First-principles data

Q: What does vdW-DF2 give for Mo2RhTi2 (No. 139) (remark: doubtful: it includes the strain energy of another functional's geometry)?
A: The energy of formation is -0.42 eV/atom.

Q: What does GGA-PBEsol give for Cu2TaTi (No. 10)?
A: The transverse speed of sound in a polycrystal is 1.859 km/s and the elastic Debye temperature is 257.4 K.

Task: estimate the r²SCAN result for IrPt2Zr (No. 123).
Answer: plasma frequency 4.58 eV, rms Fermi velocity 4.34 ×10⁵ m/s, resistivity times mean free path 11.5 ×10⁻¹⁶ Ω m², lowest plasma frequency 4.37 eV, highest plasma frequency 4.98 eV and resistivity times mean free path along best axis 9.20 ×10⁻¹⁶ Ω m²

Task: estimate the HSE result for InSnF3 (Cm).
Answer: electronic permittivity 4.13, refractive index 2.03, birefringence 0.105, reflectance below the gap 0.116 and electronic polarisability 11.7 Å³ per formula unit

Q: What does r2SCAN+U give for Mn3O4Rb2 (No. 15)?
A: The energy of formation is -1.79 eV/atom.

Task: estimate the r²SCAN result for BiLi5O5 (No. 12).
Answer: elastic constant (C11) 142 GPa, elastic constant (C12) 54.5 GPa, elastic constant (C13) 34.3 GPa, elastic constant (C22) 206 GPa, elastic constant (C23) 44.0 GPa and elastic constant (C33) 200 GPa

Q: What does evGW0@r2SCAN give for Cl_Br in Br2I2Nb (No. 71) (1 in 12)?
A: The computed widest gap near the Fermi level is 1.907 eV and the computed gap between filled and empty levels is 1.907 eV.

Q: What does HSE give for Rb3Pa2S5Br2 (I4/mmm)?
A: The computed band gap is 0.00 eV.

Q: What does r2SCAN+rVV10 with HSE06 band edges give for Mg on Cu's site in CuScSb2S5 (Cmc21)?
A: The transition level above valence band (+1/-1) is 1.44 eV and the transition level below conduction band (+1/-1) is 0.14 eV.

Task: estimate the r2SCAN+U+rVV10 result for sinkankasite (MnAl(HPO4)2(OH)·6H2O).
Answer: field gradient Vzz (Mn) -3.34 ×10²¹ V/m², field gradient's asymmetry (Mn) 0.60, quadrupole coupling size (Mn) 26.6 MHz and highest NQR line (Mn) 7.52 MHz

Q: What does r²SCAN give for InLi2S4Tl (No. 82)?
A: The mean Bader charge (Li) is 0.89 e, the mean Bader charge (Tl) is 0.96 e, the mean Bader charge (In) is 1.35 e and the mean Bader charge (S) is -1.02 e.

Task: estimate the r²SCAN result for InO8Se2V (No. 6).
Answer: distance to the next valence band 0.10 eV

Q: What does r²SCAN give for AgAuZr6 (No. 200)?
A: The nearest neighbours (Zr–Zr) is 2.75 Å, the nearest neighbours (Zr–Au) is 3.09 Å and the nearest neighbours (Zr–Ag) is 3.10 Å.

Q: What does r2SCAN+rVV10 give for NpRb2S4Tl (No. 10)?
A: The mean electron mass is 4.20 m_e.

Q: What does r²SCAN give for an isolated N solute atom in rock-salt niobium carbide?
A: The heat of solution of N on C's site is -1.20 eV, the heat of solution of N on C's site at saturation is 0.18 eV and the change of volume by one atom of N on C's site is -0.7 Å³.

Task: estimate the PBE+D3 result for corundum-type rhodium(III) oxide.
Answer: computed band gap 0.60 eV
Measurements on it find a band gap of 1.4 eV (I).